Computed values

(11-20)-oriented YFeGe2 surface in No. 166, 4.0 Å thick by r²SCAN (remark: not the ground state) => surface energy σ 1.14 J/m^2
(110)-oriented Mg2HgCdSe4 surface in No. 121, atoms: as cut by r2SCAN+rVV10 (remark: from the mean of two faces 0.9 eV apart) => surface ionisation potential from a semi-local functional 5.38 eV, E_vac − E_CBM (semilocal DFT) 3.88 eV
alpha-Mg3N2, N vacancy defect, 8a site (0, 0, 0), most favorable growth conditions for the defect by r2SCAN with HSE06 band edges => ΔHf (EF = E_VBM + Eg/2) 0.27 eV
GaNbO4 in Pnc2 by r²SCAN => Pugh's ratio B/G 2.71, longitudinal acoustic velocity 7.11 km s⁻¹, transverse elastic wave velocity vt 3.54 km s⁻¹, mean sound speed 3.97 km s⁻¹, θD 537 K, minimum lattice thermal conductivity 1.6 W m-1 K-1